DFT results

r²SCAN gives TlAgF6 [P21/c] a formation enthalpy of -1.54 eV per atom.